Cs1 Mo6 N36 Si18 Ta3 (space group P-6m2, #187), (0001) surface plane, slab: large
functional: learned potential, on a structure that it relaxed and DFT didn't
ΔE_O* (MLFF energy and relaxation, not DFT-relaxed): 2.25 eV